DFT results

r²SCAN+rVV10 run on RbK2AgAl4O8 [P212121] finished: magnetization M = 0.00 μ_B/atom
r²SCAN+rVV10 run on CsAgPSe3 [P2_1/c, No. 14], at a temperature of 300 K finished: lattice thermal conductivity along the a axis = 0.50 W/(m K), κL along b = 0.35 W/(m K), c-axis phonon thermal conductivity kph = 0.39 W/(m K)